Calculated properties

Formula, Space group, Functional, Mean separation ⟨d⟩ between silicon and its 9 closest neighbors [Å], Mean separation ⟨d⟩ between germanium and its 9 closest neighbors [Å]
Zr3SiGe2, C2/c, r2SCAN meta-GGA, 2.754, 2.772